When CrFe4Pt (F-43m) is calculated with r2SCAN meta-GGA, the unit cell volume is 317.9 Å³ and the number of formula units Z is 4. When BaRhZn2 (R3m) is calculated with r2SCAN meta-GGA, the conventional cell volume (hexagonal axes) is 283.3 Å³ and the number of formula units Z is 3.